First-principles data

Formula  Space group  Theory  C11 [GPa]  C12 [GPa]  C13 [GPa]  C33 [GPa]  C44 [GPa]
Y₃RuAl₃Si₂  P6̄2m  r2SCAN  171  41.0  72.7  201  99.1